Calculated properties

Within optB88-vdW, Ba2Al7Sn (P-4m2) is found to have a volume of the conventional unit cell (Z = 1) of 247.3 Å³.
Sr2SnS3F2 (Pnma) was studied in r²SCAN0, where its cell volume V equals 667.5 Å³ and its number of atoms in the cell equals 32.
ZnSO4 (I-4) was studied in r²SCAN+rVV10, where its volume of the unit cell (12 atoms) equals 170.0 Å³ and its volume per atom equals 14.17 Å³.
K2NiF4-type potassium tetrafluorocobaltate(II) was studied in r2SCAN, where its volume of the conventional unit cell equals 212.7 Å³ and its number of atoms in the cell equals 14.